DFT results

ScTiN2 [No. 166]
functional: the relaxation of a second structure type (r2SCAN)
computed change of the functional's gap to the chalcopyrite form: 0.00 eV
change of volume to the chalcopyrite form: 27.5 %